First-principles data

Ba4TiN4 (space group P-1) by DFT-r2SCAN -> elastic constant (C45) -1.1 GPa, elastic constant (C46) 0.3 GPa, elastic constant (C56) -1.2 GPa
Y2Fe5B4 (space group Fmmm) by DFT-r2SCAN -> elastic constant (C44) 123 GPa, elastic constant (C55) 116 GPa, elastic constant (C66) 59.8 GPa
MnPt9Al2 (space group P4/mmm) by DFT-r2SCAN -> elastic constant (C11) 325 GPa, elastic constant (C12) 198 GPa, elastic constant (C13) 195 GPa, elastic constant (C33) 329 GPa, elastic constant (C44) 112 GPa, elastic constant (C66) 114 GPa
Ti2CoAs (space group P21/m) by DFT-r2SCAN -> elastic constant (C46) 8.0 GPa
Ca(N3)2·2H2O (space group P2_1/c) by r2SCAN+rVV10 -> elastic constant (C11) 119 GPa, elastic constant (C12) 38.1 GPa, elastic constant (C13) 30.6 GPa, elastic constant (C22) 71.1 GPa, elastic constant (C23) 22.8 GPa, elastic constant (C33) 63.7 GPa
Tutton salt Rb2Mg(SO4)2·6H2O by DFT-r2SCAN -> elastic constant (C44) 9.6 GPa, elastic constant (C55) 14.6 GPa, elastic constant (C66) 6.6 GPa, elastic constant (C15) -5.3 GPa, elastic constant (C25) 1.7 GPa, elastic constant (C35) -2.8 GPa
Ba2CaAs2 (space group P21/c) by r2SCAN+rVV10 -> elastic constant (C11) 50.5 GPa, elastic constant (C12) 28.6 GPa, elastic constant (C13) 19.8 GPa, elastic constant (C22) 43.5 GPa, elastic constant (C23) 24.9 GPa, elastic constant (C33) 60.5 GPa
ScMgZn (space group P-62m) by DFT-r2SCAN -> elastic constant (C11) 115 GPa, elastic constant (C12) 26.2 GPa, elastic constant (C13) 59.1 GPa, elastic constant (C33) 72.0 GPa, elastic constant (C44) 69.8 GPa
Lu2ReC2 (space group Pnma) by DFT-r2SCAN -> elastic constant (C44) 65.5 GPa, elastic constant (C55) 107 GPa, elastic constant (C66) 79.8 GPa
Sr2CuSbS5 (space group Cmc21) by DFT-r2SCAN -> elastic constant (C44) 20.7 GPa, elastic constant (C55) 28.9 GPa, elastic constant (C66) 29.0 GPa
MnSO3 (space group P2_1/c) by r2SCAN+U -> elastic constant (C46) 3.1 GPa
RhPdZnSn (space group I-4m2) by DFT-r2SCAN -> elastic constant (C11) 189 GPa, elastic constant (C12) 153 GPa, elastic constant (C13) 156 GPa, elastic constant (C33) 188 GPa, elastic constant (C44) 68.7 GPa, elastic constant (C66) 59.7 GPa
BiCu2O2(AsO4) (space group Pnma) by DFT-r2SCAN -> elastic constant (C44) 29.2 GPa, elastic constant (C55) 44.6 GPa, elastic constant (C66) 33.2 GPa
VPdAu2 (space group P2_1/m) by DFT-r2SCAN -> elastic constant (C11) 213 GPa, elastic constant (C12) 141 GPa, elastic constant (C13) 106 GPa, elastic constant (C22) 191 GPa, elastic constant (C23) 129 GPa, elastic constant (C33) 215 GPa
Fe3NiP4 (space group Pm) by DFT-r2SCAN -> elastic constant (C11) 327 GPa, elastic constant (C12) 85.0 GPa, elastic constant (C13) 88.5 GPa, elastic constant (C22) 271 GPa, elastic constant (C23) 98.2 GPa, elastic constant (C33) 324 GPa
Ti2Zn5Sn (space group Pbam) by DFT-r2SCAN -> elastic constant (C44) 75.0 GPa, elastic constant (C55) 78.8 GPa, elastic constant (C66) 55.4 GPa
Sr2LaF7 (space group P3m1) by DFT-r2SCAN -> elastic constant (C11) 141 GPa, elastic constant (C12) 97.6 GPa, elastic constant (C13) 49.2 GPa, elastic constant (C33) 133 GPa, elastic constant (C44) 35.9 GPa, elastic constant (C14) -9.2 GPa
RbWOBr4 (space group C2/m) by r2SCAN+U+rVV10 -> elastic constant (C11) 23.0 GPa, elastic constant (C12) 8.0 GPa, elastic constant (C13) 8.5 GPa, elastic constant (C22) 217 GPa, elastic constant (C23) 13.6 GPa, elastic constant (C33) 36.0 GPa
Nb4Ru5Zn (space group P4/mmm) by DFT-r2SCAN -> elastic constant (C11) 266 GPa, elastic constant (C12) 223 GPa, elastic constant (C13) 203 GPa, elastic constant (C33) 286 GPa, elastic constant (C44) 76.7 GPa, elastic constant (C66) 99.5 GPa
ZnGa3Al (space group P-1) by DFT-r2SCAN -> elastic constant (C45) -4.8 GPa, elastic constant (C46) -2.7 GPa, elastic constant (C56) 5.2 GPa
Sc2MgRh4In (space group P4/mmm) by DFT-r2SCAN -> elastic constant (C11) 250 GPa, elastic constant (C12) 98.9 GPa, elastic constant (C13) 107 GPa, elastic constant (C33) 246 GPa, elastic constant (C44) 75.1 GPa, elastic constant (C66) 68.8 GPa
C11H23FeN2SSi2 (space group P-1) by r2SCAN+rVV10 -> elastic constant (C24) -2.3 GPa, elastic constant (C25) 0.0 GPa, elastic constant (C26) 2.2 GPa, elastic constant (C34) -0.2 GPa, elastic constant (C35) 5.4 GPa, elastic constant (C36) 0.1 GPa
FeC6H2O4N2·2H2O (space group P-1) by r2SCAN+rVV10 -> elastic constant (C24) 2.4 GPa, elastic constant (C25) -8.0 GPa, elastic constant (C26) -8.6 GPa, elastic constant (C34) -16.2 GPa, elastic constant (C35) -41.4 GPa, elastic constant (C36) -4.7 GPa
Sc2InS4 (space group Fd-3m) by DFT-r2SCAN -> elastic constant (C11) 83.1 GPa, elastic constant (C12) 45.8 GPa, elastic constant (C44) 22.1 GPa
Y4MgAg2Zn (space group R-3m) by DFT-r2SCAN -> elastic constant (C11) 96.4 GPa, elastic constant (C12) 48.7 GPa, elastic constant (C13) 38.3 GPa, elastic constant (C33) 107 GPa, elastic constant (C44) 21.4 GPa, elastic constant (C14) -5.7 GPa
Sr2FeCrO6 (space group P1) by r2SCAN+U -> elastic constant (C24) -5.6 GPa, elastic constant (C25) 5.5 GPa, elastic constant (C26) 16.4 GPa, elastic constant (C34) -6.7 GPa, elastic constant (C35) 2.6 GPa, elastic constant (C36) 21.0 GPa
Sn3TeSeS (space group P2_1/m) by r2SCAN+rVV10 -> elastic constant (C46) -7.0 GPa
ZrRh6Zn5 (space group Cmmm) by DFT-r2SCAN -> elastic constant (C11) 307 GPa, elastic constant (C12) 111 GPa, elastic constant (C13) 156 GPa, elastic constant (C22) 313 GPa, elastic constant (C23) 155 GPa, elastic constant (C33) 269 GPa
ordered W0.25Mo0.75Se0.5S1.5 (space group P-6m2) by r2SCAN+rVV10 and r2SCAN -> elastic constant (C11) 226 GPa, elastic constant (C12) 56.2 GPa, elastic constant (C13) 10.5 GPa, elastic constant (C33) 48.7 GPa, elastic constant (C44) 15.7 GPa
Ti(N3)Cl3 (space group P-1) by r2SCAN+rVV10 -> elastic constant (C45) -2.7 GPa, elastic constant (C46) -1.6 GPa, elastic constant (C56) -0.8 GPa
Mn3GeS7 (space group P1) by r2SCAN+rVV10 -> elastic constant (C11) 109 GPa, elastic constant (C12) 22.3 GPa, elastic constant (C13) 10.9 GPa, elastic constant (C22) 114 GPa, elastic constant (C23) 13.4 GPa, elastic constant (C33) 25.6 GPa
Y2Fe17C3 (space group R-3m) by DFT-r2SCAN -> elastic constant (C11) 254 GPa, elastic constant (C12) 94.4 GPa, elastic constant (C13) 96.5 GPa, elastic constant (C33) 308 GPa, elastic constant (C44) 77.2 GPa, elastic constant (C14) -0.9 GPa